## Al3RuY2 (P6_3/mmc)
r²SCAN results
rigidity modulus: 65.6 GPa
tensile modulus: 163 GPa
Poisson's ratio: 0.24
density: 5.19 g/cm^3
K: 104 GPa
universal elastic anisotropy index: 0.15

## lithium aluminium oxide (I-42d), I-4 order
HSE06+BSE results
remark: doubtful: the result may have an error that comes from the set-up or the analysis
binding energy of the lowest zero-momentum exciton: 0.859 eV

## NiMnYSi2 (I-4m2)
r²SCAN results
principal EFG component V_zz at the Y site: -0.58 ×10²¹ V/m²
quadrupole asymmetry parameter for yttrium: 0.00
principal EFG component V_zz at the Mn site: 0.06 ×10²¹ V/m²
quadrupole asymmetry parameter for manganese: 0.00
magnitude of C_Q(Mn): 0.462 MHz
highest ν_NQR(Mn): 0.139 MHz

## Mg2SrSb2 (P-3m1), Sb-site vacancy, in the growth that favours it most
r2SCAN+rVV10 with HSE06 band edges results
remark: further charges may be stable
formation energy ΔE_f with the Fermi level at the center of the bandgap: 1.60 eV